Computed values

Mg3As2 (space group C2/m)
functional: PET-MAD-S 1.6 (machine-learned potential)
frequency of the highest optical mode at Γ in the computed cell: 358.3 cm-1

AlPb3 (space group Pm-3m, No. 221)
functional: DFT-PBE
frequency of the highest optical mode at Γ in the computed cell: 89.61 cm-1

CsRbSnI4Br2 (space group I-4m2, No. 119)
functional: DFT-PBEsol
frequency of the highest optical mode at Γ in the computed cell: 197.9 cm-1

fcc platinum
functional: DFT-PBEsol
frequency of the highest optical mode at Γ in the computed cell: 193.4 cm-1

ordered Ta0.5Nb0.5C (space group P4/mmm, No. 123)
functional: DFT-PBEsol
frequency of the highest optical mode at Γ in the computed cell: 611.5 cm-1
mixing energy relative to TaC and NbC in the Fm-3m structure: -3.398 meV/atom

B2 ScAg (space group Pm-3m, No. 221)
functional: DFT-PBEsol
frequency of the highest optical mode at Γ in the computed cell: 209.3 cm-1
Poisson's ratio from the Hill-averaged bulk and shear moduli: 0.342
aggregate compressional wave velocity VP: 4.542 km/s
transverse sound velocity vt of the polycrystalline aggregate: 2.227 km/s
elastic Debye temperature θD: 277.3 K

GaBP2 (space group P-4m2, No. 115)
functional: DFT-PBEsol
frequency of the highest optical mode at Γ in the computed cell: 675.0 cm-1

cubic aluminum monophosphide
functional: DFT-PBEsol
frequency of the highest optical mode at Γ in the computed cell: 434.0 cm-1
Poisson's ratio from the Hill-averaged bulk and shear moduli: 0.276
aggregate compressional wave velocity VP: 7.934 km/s
transverse sound velocity vt of the polycrystalline aggregate: 4.414 km/s
elastic Debye temperature θD: 534.9 K
experiment: Debye temperature = 687 K (300 K)

Ca3Ag (space group Pm-3m)
functional: DFT-PBEsol
frequency of the highest optical mode at Γ in the computed cell: 223.9 cm-1

ordered Si0.875Ge0.125 (space group P-43m, No. 215)
functional: Tersoff (force field)
frequency of the highest optical mode at Γ in the computed cell: 527.3 cm-1
alloy formation energy referenced to the Fd-3m phases of germanium and silicon: 3.062 meV/atom

HfBe7 (space group P-6m2, No. 187)
functional: PET-OMAD-S (machine-learned potential)
frequency of the highest optical mode at Γ in the computed cell: 619.3 cm-1

ordered Si0.75Ge0.25O2 (space group C2, No. 5)
functional: DFT-PBEsol
frequency of the highest optical mode at Γ in the computed cell: 1157 cm-1
mixing energy relative to SiO2 and GeO2 in the P43212 structure: 6.648 meV/atom

zinc-blende aluminium arsenide
functional: DFT-PBE
frequency of the highest optical mode at Γ in the computed cell: 376.4 cm-1